CoPd2 (space group I4/mmm) was studied in PBEsol, where its total magnetic moment per formula unit equals 2.65 μB.
Within r2SCAN, Ca3Mg2As2S2 (space group R3m) is found to have a total magnetic moment per formula unit of 0.00 μB.
BaMn2Al2 (space group I4/mmm) was studied in r2SCAN, where its total magnetic moment per formula unit equals 0.00 μB.
Within HSEsol, NaLaSe2 (space group R-3m) is found to have a total magnetic moment per formula unit of 0.00 μB.
Within HSE06+D3(BJ), MgV2Cl6 (space group C2/m) (remark: not the ground state) is found to have a total magnetic moment per formula unit of 6.00 μB.
Within PBEsol, Ti3Mn3InAs (space group Amm2) (remark: doubtful; another spin order may be lower) is found to have a total magnetic moment per formula unit of 4.62 μB.
Within r2SCAN, Nb4GeAs3 (space group C2) is found to have a total magnetic moment per formula unit of 0.00 μB.
HoAuPb (space group F-43m) was studied in r2SCAN (remark: 4f moments left out), where its total magnetic moment per formula unit equals 0.00 μB.
CdPdHf2O7 (space group Cmcm) was studied in r2SCAN+rVV10, where its total magnetic moment per formula unit equals 0.00 μB.
Within r2SCAN, CaLa3Rh4O14 (space group R-3m) (remark: the magnetic order is undecided) is found to have a total magnetic moment per formula unit of 5.00 μB.
MnNi5Cu6 (space group Immm) was studied in SOGGA11 (remark: another spin order may be lower), where its total magnetic moment per formula unit equals 4.70 μB.
Within r2SCAN+rVV10, K2PaU2Se6 (space group C2/m) is found to have a total magnetic moment per formula unit of 7.00 μB.